Ta3BC2 [Cmcm] by r²SCAN → volume of the unit cell (Z = 4) 269.3 Å³
K2HgSnCl6 [P4/mmm] by GGA-PBE → unit cell volume 323.5 Å³, number of formula units Z 1
Li2GeWSe6 [R3] by GGA-PBEsol → unit cell volume (hexagonal axes, Z = 3) 655.3 Å³
Ru2Ni [Pnma] by r²SCAN → volume of the conventional unit cell (12 atoms) 151.8 Å³, volume per atom 12.65 Å³